SnCo₄S₈ (F4̄3m) by HSE06 hybrid DFT -> theoretical direct gap Eg^dir 1.44 eV, theoretical band gap in the presence of spin-orbit coupling 1.40 eV, theoretical minimum direct band gap with spin-orbit coupling 1.40 eV
InSrTlF₆ (Imma) by r2SCAN meta-GGA -> theoretical energy band gap 5.06 eV
SnAuPSe₃ (P1̄) by r2SCAN meta-GGA -> r2SCAN band gap without spin-orbit coupling 0.76 eV
Na3As-type Rb₃Sb, Rb-site Ba, 4f site at (1/3, 2/3, 0.58) by HSE06 hybrid DFT -> donor level (+1/0) above Ev 0.63 eV, donor level (+1/0) below Ec 0.02 eV